Calculated properties

At the r²SCAN level, Co21Ga2B6 (space group Fm-3m) shows a volume of the unit cell (Z = 4) of 1123 Å³ and a volume per atom of 9.683 Å³.
According to r²SCAN, ThCuAl (space group P63/mmc) has a cell volume (Z = 2) of 130.1 Å³.
At the r²SCAN+D3(BJ) level, beta-germanium tetrabromide shows a cell volume of 684.5 Å³ and a number of formula units Z of 4.
According to GGA-PBEsol, GdRu3 (space group Pm-3m) has a unit-cell volume of 63.60 Å³ and a number of formula units Z of 1.
At the GGA-PBEsol level, Ge5C (space group P3m1, #156) shows a cell volume V (6 atoms) of 115.4 Å³ and a volume per atom of 19.24 Å³.
At the SevenNet-l3i5+D3(BJ) (machine-learned potential) level, WSSe (space group Pm) shows a conventional cell volume (Z = 4) of 223.1 Å³.
According to GGA-PBE, thallium tungstate (space group P-3m1, #164) has a unit cell volume (14 atoms) of 302.3 Å³.
According to r²SCAN+SOC, Ba4H4At3Cl (space group I4mm) has a unit cell volume (Z = 2) of 722.4 Å³.
According to rev-vdW-DF2, CdSn5O6 (space group P4mm, #99) has a unit cell volume (12 atoms) of 216.8 Å³.
At the r²SCAN+rVV10 level, Ca3SnTe4 (space group P4/mmm, #123) shows a unit cell volume (Z = 1) of 256.3 Å³.
At the r²SCAN level, MgLu3O (space group Pm-3m, #221) shows a unit cell volume (5 atoms) of 103.0 Å³.
At the r²SCAN level, SrCu2GeS4 (space group P3221, #154) shows a cell volume V (24 atoms) of 496.3 Å³.